Simulation summary

crystal	space group	method	calculated VBM–CBM gap [eV]
NpCuBaS4	P21/m, No. 11	HSE06	0.0
Ta6Ti3Hf5	Pm, No. 6	HSE06	0.0